Computed values

Co$_2$CsP$_2$ (#139) by r²SCAN -> net magnetic moment 0.00 μB per atom
V$_3$PO$_7$ (#160) by HSE -> net magnetic moment 0.55 μB per atom
Al$_3$Mn$_2$ (#213) by r²SCAN -> net magnetic moment 0.00 μB per atom
CrNb$_3$B$_7$ (#63) by r²SCAN -> net magnetic moment 0.10 μB per atom